Simulation summary

Formula & Space group & Theory & Remark & Result \\
\hline
ScTaVZr & Pmm2 & GGA-PBEsol & - & unit cell volume 73.93 Å³; number of atoms in the cell 4 \\
zincblende CdTe & F$\bar{4}$3m & GGA-PBEsol & - & cell volume 270.8 Å³; number of atoms in the cell 8; volume per atom 33.85 Å³ \\
Mn$_{2}$Mo$_{3}$O$_{8}$ & P6$_{3}$mc & r2SCANh & - & conventional cell volume 295.6 Å³; number of formula units Z 2 \\
F$_{5}$NOS & P$\bar{1}$ & r2SCAN+D4 & - & unit cell volume 227.7 Å³; number of formula units Z 2 \\
CdHg$_{5}$Se$_{6}$ & Pm & PET-OMat-S (machine-learned potential) & - & unit cell volume (Z = 1) 368.1 Å³ \\
ordered Cd$_{0.5}$Mg$_{0.25}$Zn$_{0.25}$Te & P$\bar{4}$2m & GGA-PBEsol & - & unit-cell volume (8 atoms) 257.0 Å³ \\
AlGaNP & P3m1 & r2SCAN+rVV10 & - & cell volume (4 atoms) 61.58 Å³ \\
Al$_{2}$As$_{2}$GaP & Imm2 & GGA-PBE & - & unit-cell volume (12 atoms) 271.8 Å³ \\
ZnFeCo4S8 & F-43m & PET-OMat-S (machine-learned potential) & - & unit cell volume 874.6 Å³; number of atoms in the cell 56 \\
ordered Pb$_{2}$SnSe$_{0.5}$S$_{0.5}$Te$_{2}$ & C2 & GGA-PBEsol & doubtful: it relaxed to a cell whose proportions differ from the given one's by over 8% & conventional cell volume 730.2 Å³; number of atoms in the cell 24 \\
KO$_{6}$SbTi$_{2}$ & P$\bar{3}$ & r2SCAN meta-GGA & - & cell volume V 304.0 Å³; number of atoms in the cell 20; volume per atom 15.20 Å³ \\
AgSe$_{2}$Tl & P3m1 & MACE-MPA-0 (machine-learned potential) & - & unit-cell volume (Z = 1) 121.1 Å³ \\
NiO$_{5}$Si$_{2}$ & P1 & r2SCAN+U & - & conventional cell volume 812.2 Å³; number of formula units Z 8 \\
Cd$_{4}$Ni$_{3}$ & C2/m & PET-OMat-S (machine-learned potential) & - & cell volume (Z = 2) 247.4 Å³ \\
AlBP$_{2}$ & P$\bar{4}$m2 & MACE-MPA-0 (machine-learned potential) & - & volume of the conventional unit cell 63.06 Å³; number of atoms in the cell 4 \\
In4GaAs5 & I-4 & HSE06 hybrid DFT & - & unit cell volume 544.5 Å³; number of atoms in the cell 20 \\